We ran r2SCAN on AgCu3O4 [P4_2/m] (remark: may be too low, without LO-TO splitting) and found that its highest phonon frequency is 634 cm-1.

We ran r2SCAN on alpha-Sn [Fd-3m] and found that its lattice constant a is 6.566 Å, its density is 5.570 g/cm³, its mean distance to the nearest neighbour is 2.843 Å, its shortest distance from Sn to its first shell of neighbours is 2.843 Å and its longest distance from Sn to its first shell of neighbours is 2.843 Å. In experiments on it, a = 6.489 Å (α (gray tin, diamond cubic), 298 K) and the density is 5.75 g/cm³ (grey tin, 293 K).

We ran PBEsol on AsAuBa2 [Fm-3m] and found that its Poisson's ratio (Hill average) is 0.260, its longitudinal speed of sound in a polycrystal is 3.108 km/s, its transverse speed of sound in a polycrystal is 1.770 km/s and its elastic Debye temperature is 188.3 K.

When Pmc21 InGaN2(100) [wurtzite (11-20)] on C2/m AlNbO4(001) is calculated with r2SCAN+rVV10, the work of separation is 0.938 J/m², the shortest distance across is 1.98 Å and the interface dipole is -0.434 eV.

We ran r2SCAN on Ga3Mg5 (001) [I4/mcm] and found that its surface energy is 0.67 J/m².

We ran r2SCAN on Cs2CuAuH6 [I4/mmm] and found that its hole mass (in the ab plane) is 0.61 m_e and its hole mass (along c) is 5.2 m_e.

We ran r2SCAN on the In0.5Al0.5As/In0.5Ga0.5As(001) heterostructure with an interfacial As atom replaced by Bi (0.72·10¹⁴ at./cm²) and found that its segregation energy (from the interior of In0.5Ga0.5As) is 0.00 eV, its segregation energy (from the interior of In0.5Al0.5As) is -0.19 eV and its shift of the band offsets (In0.5Al0.5As less In0.5Ga0.5As) is 0.00 eV.

When Bi2Hf6Ir [P-62m] is calculated with r2SCAN, the absorption of a small sphere in water (400 to 700 nm) is 13 μm²/μm³ and the absorption of a small sphere in water (700 to 1350 nm) is 4.5 μm²/μm³.

When Al2F6Pd [Fm-3m] (cell parameters taken from PdTl2F6) is calculated with PBEsol (remark: without LO-TO splitting), the top optical phonon is 578 cm⁻¹.

When Mn2O7Rh2 [Fd-3m] is calculated with HSE06, the calculated gap of one spin is 4.15 eV.

We ran r2SCAN on Cu2InY2 [P4/mbm] and found that its reflectance (450 nm) is 46 %, its reflectance (550 nm) is 43 %, its reflectance (633 nm) is 54 % and its reflectance (650 nm) is 55 %.

We ran r2SCAN+rVV10 shifted to the HSE06 gap on Ba5As2O2 [Ima2] and found that its refractive index at long wavelengths is 2.55, its electronic permittivity is 6.50, its refractive index at 589 nm is 3.22, its birefringence at long wavelengths is 0.047, its birefringence at 589 nm is 0.482 and its onset of direct absorption at 1 per μm is 1.84 eV.

When CaAg5 [F-43m] is calculated with r2SCAN, the elastic constant (C11) is 101 GPa, the elastic constant (C12) is 64.5 GPa and the elastic constant (C44) is 28.4 GPa.

We ran r2SCAN on Au8ZnIn2 [Immm] and found that its field gradient Vzz (Zn) is -3.11 ×10²¹ V/m², its field gradient's asymmetry (Zn) is 0.64, its quadrupole coupling size (Zn) is 9.17 MHz, its highest NQR line (Zn) is 2.58 MHz, its field gradient Vzz (In) is 6.20 ×10²¹ V/m² and its field gradient's asymmetry (In) is 0.31.

When InPdTi [Cmcm] is calculated with r2SCAN, the field gradient Vzz (Ti) is 1.69 ×10²¹ V/m², the field gradient's asymmetry (Ti) is 0.73, the quadrupole coupling size (Ti) is 10.1 MHz, the highest NQR line (Ti) is 2.04 MHz, the field gradient Vzz (Pd) is -2.96 ×10²¹ V/m² and the field gradient's asymmetry (Pd) is 0.10.

When Cs2F3Rb [I4/mmm] is calculated with r2SCAN, the nearest neighbours (Rb–F) is 2.81 Å and the nearest neighbours (Cs–F) is 2.92 Å.